Simulation summary

1T-tin(IV) selenide (#164), neutral Sn monovacancy (V_Sn), Sn-rich conditions by r2SCAN+rVV10 (remark: ends as Se on Sn's site beside a vacancy of Se) -> change of net moment 0.0 μB
Bi6O20SrV4 (#2), neutral Sr monovacancy (v_Sr), Sr-rich conditions by r2SCAN meta-GGA -> change of net moment 0.0 μB
columbite nickel niobate, neutral O monovacancy (V_O), Wyckoff 8d, x = 0.08, y = 0.12, z = 0.91, oxygen-rich growth by r2SCAN+U -> change of net moment -2 μB
ordered Mg0.5Cd0.5Te (#160), neutral Cd monovacancy (V_Cd), Cd-rich conditions by r2SCAN+rVV10 -> change of net moment 0.0 μB
calcium scandium germanate garnet, neutral Ca monovacancy (V_Ca), Ca-rich conditions by r2SCAN meta-GGA -> change of net moment 0.0 μB
Ag2ZnGeS4 (Pmn21), neutral Ge vacancy, Ge-rich by r2SCAN meta-GGA -> change of net moment 0.0 μB